Simulation summary

r²SCAN run on Sn3Pd4Sc2 (space group P-3m1, No. 164) finished: reflectance (450 nm) = 41 %, reflectance (550 nm) = 46 %, reflectance (633 nm) = 53 %, reflectance (650 nm) = 54 %
r²SCAN run on ZnPd4MgSc2 (space group R-3m, No. 166) finished: reflectance (450 nm) = 37 %, reflectance (550 nm) = 44 %, reflectance (633 nm) = 47 %, reflectance (650 nm) = 47 %
r2SCAN+rVV10 run on Bi3GaBa (space group Pmn21, No. 31) finished: reflectance (450 nm) = 51 %, reflectance (550 nm) = 50 %, reflectance (633 nm) = 50 %, reflectance (650 nm) = 51 %
r²SCAN run on Sc6GeP2Te3 (space group C2/m) finished: reflectance (450 nm) = 35 %, reflectance (550 nm) = 35 %, reflectance (633 nm) = 39 %, reflectance (650 nm) = 40 %
r²SCAN run on MgHg (space group Pm-3m) finished: reflectance (450 nm) = 72 %, reflectance (550 nm) = 93 %, reflectance (633 nm) = 92 %, reflectance (650 nm) = 92 %
r²SCAN run on Y3Ag2Zn2 (space group C2/m) finished: reflectance (450 nm) = 49 %, reflectance (550 nm) = 50 %, reflectance (633 nm) = 53 %, reflectance (650 nm) = 53 %
r²SCAN run on Ti2MnIr (space group P4/mmm) finished: reflectance (450 nm) = 58 %, reflectance (550 nm) = 60 %, reflectance (633 nm) = 58 %, reflectance (650 nm) = 58 %
r²SCAN run on AlAu4Mg2Ba (space group R-3m, No. 166) finished: reflectance (450 nm) = 70 %, reflectance (550 nm) = 63 %, reflectance (633 nm) = 65 %, reflectance (650 nm) = 66 %
r²SCAN run on ZnPd2Sr2 (space group Immm, No. 71) finished: reflectance (450 nm) = 42 %, reflectance (550 nm) = 50 %, reflectance (633 nm) = 49 %, reflectance (650 nm) = 51 %
r²SCAN run on Ti3InGa2 (space group P4/mmm) finished: reflectance (450 nm) = 46 %, reflectance (550 nm) = 48 %, reflectance (633 nm) = 49 %, reflectance (650 nm) = 49 %
r²SCAN run on Pt3Ba2 (space group Cmce, No. 64) finished: reflectance (450 nm) = 45 %, reflectance (550 nm) = 46 %, reflectance (633 nm) = 42 %, reflectance (650 nm) = 43 %
r²SCAN run on TiCu2Au3 (space group P4/mmm) finished: reflectance (450 nm) = 55 %, reflectance (550 nm) = 56 %, reflectance (633 nm) = 60 %, reflectance (650 nm) = 62 %
r²SCAN run on AgLa7 (space group Fm-3m, No. 225) finished: reflectance (450 nm) = 74 %, reflectance (550 nm) = 75 %, reflectance (633 nm) = 73 %, reflectance (650 nm) = 74 %
r²SCAN run on Au6Pd5Ca (space group Cmmm, No. 65) finished: reflectance (450 nm) = 51 %, reflectance (550 nm) = 50 %, reflectance (633 nm) = 55 %, reflectance (650 nm) = 56 %
r²SCAN run on SnRh2Sc (space group P4/mmm, No. 123) finished: reflectance (450 nm) = 47 %, reflectance (550 nm) = 48 %, reflectance (633 nm) = 48 %, reflectance (650 nm) = 49 %
r²SCAN run on Ni6HfSi4 (space group P-6m2, No. 187) finished: reflectance (450 nm) = 45 %, reflectance (550 nm) = 46 %, reflectance (633 nm) = 49 %, reflectance (650 nm) = 49 %
r²SCAN run on Rh7La3P2 (space group Cmmm, No. 65) finished: reflectance (450 nm) = 52 %, reflectance (550 nm) = 54 %, reflectance (633 nm) = 58 %, reflectance (650 nm) = 58 %
r2SCAN+rVV10 run on IrY5Te4 (space group I4/mmm, No. 139) finished: reflectance (450 nm) = 33 %, reflectance (550 nm) = 29 %, reflectance (633 nm) = 22 %, reflectance (650 nm) = 21 %
r²SCAN run on Y4SiTeS2 (space group P2/m, No. 10) finished: reflectance (450 nm) = 29 %, reflectance (550 nm) = 31 %, reflectance (633 nm) = 34 %, reflectance (650 nm) = 33 %
r²SCAN run on Zn9Au2La3 (space group Immm, No. 71) finished: reflectance (450 nm) = 63 %, reflectance (550 nm) = 63 %, reflectance (633 nm) = 65 %, reflectance (650 nm) = 65 %
r²SCAN run on Mg7Ga2 (space group P-31m) finished: reflectance (450 nm) = 88 %, reflectance (550 nm) = 87 %, reflectance (633 nm) = 86 %, reflectance (650 nm) = 86 %
r²SCAN run on AuPt2Sc4 (space group R-3m, No. 166) finished: reflectance (450 nm) = 25 %, reflectance (550 nm) = 44 %, reflectance (633 nm) = 57 %, reflectance (650 nm) = 58 %
r²SCAN run on Ag2ScY (space group P4/mmm, No. 123) finished: reflectance (450 nm) = 34 %, reflectance (550 nm) = 40 %, reflectance (633 nm) = 51 %, reflectance (650 nm) = 53 %
r2SCAN+rVV10 run on Sn2AgSbSe4 (space group P2/m, No. 10) finished: reflectance (450 nm) = 54 %, reflectance (550 nm) = 58 %, reflectance (633 nm) = 61 %, reflectance (650 nm) = 61 %
r²SCAN run on HoBe13 (space group Fm-3c) finished: reflectance (450 nm) = 43 %, reflectance (550 nm) = 49 %, reflectance (633 nm) = 48 %, reflectance (650 nm) = 48 %
r²SCAN run on SnRh2Si (space group Pmmn, No. 59) finished: reflectance (450 nm) = 45 %, reflectance (550 nm) = 51 %, reflectance (633 nm) = 50 %, reflectance (650 nm) = 51 %
r²SCAN run on Ga2Pt2Ba (space group Fddd, No. 70) finished: reflectance (450 nm) = 43 %, reflectance (550 nm) = 44 %, reflectance (633 nm) = 49 %, reflectance (650 nm) = 50 %
r²SCAN run on Pd9CaSr2 (space group R-3m, No. 166) finished: reflectance (450 nm) = 51 %, reflectance (550 nm) = 57 %, reflectance (633 nm) = 58 %, reflectance (650 nm) = 58 %
r²SCAN run on AlZn2Cu4Sc (space group R-3m, No. 166) finished: reflectance (450 nm) = 57 %, reflectance (550 nm) = 58 %, reflectance (633 nm) = 60 %, reflectance (650 nm) = 61 %
r²SCAN run on PtWZr2 (space group P4/mmm, No. 123) finished: reflectance (450 nm) = 61 %, reflectance (550 nm) = 60 %, reflectance (633 nm) = 57 %, reflectance (650 nm) = 57 %
r²SCAN run on RuZrSc2 (space group Imm2, No. 44) finished: reflectance (450 nm) = 51 %, reflectance (550 nm) = 50 %, reflectance (633 nm) = 52 %, reflectance (650 nm) = 53 %
r²SCAN run on AuBaGe (space group P213, No. 198) finished: reflectance (450 nm) = 39 %, reflectance (550 nm) = 42 %, reflectance (633 nm) = 42 %, reflectance (650 nm) = 41 %